Calculated properties

SnGeO3 (space group #148) by HSE06+D3 => net spin moment 0.00 μ_B/atom
RhCo (space group #12), (001) slab, 17.3 Å film by r2SCAN meta-GGA => net spin moment 1.49 μ_B/atom
Ba8Pd2As (space group #2) by r²SCAN+rVV10 => net spin moment 0.06 μ_B/atom
As2SeS2 (space group #12) by r²SCAN+rVV10 => net spin moment 0.00 μ_B/atom
Ti4TaCo (space group Cmmm) by r2SCAN meta-GGA => net spin moment 0.21 μ_B/atom
K7ZrP4 (space group #31) by r²SCAN+rVV10 => net spin moment 0.08 μ_B/atom
LiCrGe2O6 (space group C2/c) by r²SCAN+U (remark: the magnetic order is undecided) => net spin moment 0.30 μ_B/atom
double perovskite La2MgRhO6 by r2SCAN meta-GGA => net spin moment 0.10 μ_B/atom
LaNb2Ge2 (space group I4/mmm) by r2SCAN meta-GGA => net spin moment 0.00 μ_B/atom
PdF3 (space group #150) by r2SCAN meta-GGA => net spin moment 0.08 μ_B/atom [measured: PdF3 (phase not stated): saturation moment per atom 0.225 μB (4.2 K)]
Ce2C2Cl (space group #15) by r2SCAN meta-GGA => net spin moment 0.00 μ_B/atom
Zr2Ti5Co2Zn (space group #127) by r2SCAN meta-GGA => net spin moment 0.06 μ_B/atom